Simulation summary

At the r2SCAN level, La6CN3F2 [C2/m] shows an avg. Bader charge (La) of 1.57 e, an avg. Bader charge (C) of -2.08 e, an avg. Bader charge (N) of -1.85 e and an avg. Bader charge (F) of -0.90 e.

According to r2SCAN, SnCd4Se5 [I-4] (+2% biaxial strain in the (001) plane) has a static dielectric constant ε0 of 12.2.

According to r2SCAN, YSc2Se3 [Immm] has a B0 of 86 GPa.

According to r2SCAN, y-yttrium disilicate (remark: without LO-TO splitting) has a highest-frequency Γ mode without LO–TO splitting of 1082 cm-1.